* Y2Ge3S3Br3 [#162]: r²SCAN cell volume V (Z = 2) 644.2 Å³, volume per atom 29.28 Å³
* In2Hf2Se12P2 [#12]: r2SCAN+rVV10 cell volume V (72 atoms) 1870 Å³, volume per atom 25.97 Å³
* TiTa2Si6 [#21]: GGA-PBEsol cell volume V 254.7 Å³, number of formula units Z 2, volume per atom 14.15 Å³
* ZnSrBa2 [#123]: r²SCAN cell volume V 188.2 Å³, number of atoms in the cell 4
* Pb2TiGeO6 [P4mm]: r2SCANh cell volume V (10 atoms) 129.7 Å³, volume per atom 12.97 Å³
* Au2Bi [Fd-3m]: rVV10 cell volume V 540.3 Å³, number of atoms in the cell 24
* CoNb7 [#200]: GGA-PBEsol cell volume V (8 atoms) 134.6 Å³, volume per atom 16.83 Å³
* MgRbAs [#194]: r2SCAN+rVV10 cell volume V 188.2 Å³, number of atoms in the cell 6, volume per atom 31.37 Å³
* anatase-type tin(IV) oxide [#141]: PET-MAD-S 1.6 (machine-learned potential) cell volume V 164.0 Å³, number of atoms in the cell 12, volume per atom 13.67 Å³
* ZnTiN2 (zinc titanium nitride) [#4]: r2SCAN+rVV10 cell volume V (Z = 8) 381.4 Å³, volume per atom 11.92 Å³
* Mg3Ca7 [#12]: r²SCAN cell volume V (Z = 2) 721.4 Å³
* LaRuCH2 [#123]: r2SCAN+rVV10 cell volume V 57.60 Å³, number of formula units Z 1
* PbSiO3 [R32]: GGA-PBEsol cell volume V (hexagonal axes) 351.5 Å³, number of atoms in the cell 30
* NbMoB [Cmcm]: r²SCAN cell volume V 155.0 Å³, number of atoms in the cell 12
* Si2N2O [Cmc21]: PET-OMat-S (machine-learned potential) cell volume V (20 atoms) 243.0 Å³
* Ta2ScLaO8 [#3]: MACE-MPA-0 (machine-learned potential) cell volume V (12 atoms) 158.0 Å³